DFT results

1. ordered Mg0.25Cd0.25Zn0.5S (#8): HSE06@PBE calculated direct band gap 3.081 eV
2. Ta3O7F (#59): r2SCAN+rVV10 ρ 8.48 g/cc, cohesive energy 7.37 eV atom⁻¹
3. BaSnH (#63): r2SCAN+rVV10 magnetization M 0.00 Bohr magnetons per atom
4. RbNaZn3O4 (#8): HSE06 hybrid DFT calculated bandgap 2.93 eV
5. CaSn2S3 (P-3m1): HSE06 hybrid DFT calculated bandgap 0.89 eV
6. NaSmO2 (#15): HSE06 hybrid DFT ρ 5.79 g/cc, formation energy ΔEcp relative to the most competing phases 12 meV/atom
7. zinc selenide (#194): MACE-MPA-0 (machine-learned potential) energy relative to zinc blende 318.1 meV/atom
8. MgZn3Ti2O8 (C2/m): r2SCAN meta-GGA atomic volume 10.7 Å3/atom
9. rocksalt barium sulfide, +1% biaxial strain in the (001) plane, other dimensions held: DFT (PBEsol) (remark: doubtful) me* 0.43 m₀
10. MoCrB4 (#166), no spin: r2SCAN meta-GGA K0 295 GPa
11. K3HTe (#221): r2SCAN meta-GGA magnetization M 0.00 Bohr magnetons per atom
12. CdInBr3 (#221): r2SCAN meta-GGA magnetization M 0.00 Bohr magnetons per atom
13. A15 Mo3Si (Pm-3n): DFT (PBEsol) heat of formation -0.37 eV atom⁻¹; vs experimental value: formation enthalpy = -116.4 kJ/mol (cubic)
14. TlAlSiTe4 (#23): r2SCAN+rVV10 heat of formation -0.35 eV atom⁻¹
15. ordered Cd0.5Zn0.5PS3 (#146): r2SCAN+rVV10 atomic volume 20.8 Å3/atom
16. Ca4FeO5 (C2/m): r2SCAN+U ρ 3.79 g/cc, formation energy ΔEcp relative to the most competing phases 38 meV/atom